r2SCAN gives LuNbCo2Ge4 (Immm) a mass density of 8.91 g/cm3, an energy relative to the most stable decomposition products of 64 meV per atom, an E_coh of 4.88 eV/atom and a Fermi-level density of states of 0.42 per eV per atom.